YbP (Fm-3m) | vdW-DF3-opt2 | spin contribution to the Yb magnetic moment: 0.00 μB [experiment: ordered moment = 0.79 μB (for Yb)]